First-principles data

Crystal  Symmetry  Method  Remark  Result
Sc2CoGeSi  C2/m  DFT (r2SCAN)  -  unit cell volume (Z = 4) 328.2 Å³
GaAl2B3As6  Cm  PET-OMat-S (machine-learned potential)  -  unit cell volume 442.8 Å³; number of atoms in the cell 24; volume per atom 18.45 Å³
ScVRu2  Fm-3m  DFT (r2SCAN)  -  unit cell volume (16 atoms) 233.6 Å³
hexagonal close-packed platinum  -  EAM (force field)  doubtful: it relaxed to a cell whose proportions differ from the given one's by over 8%  unit cell volume (2 atoms) 30.80 Å³; volume per atom 15.40 Å³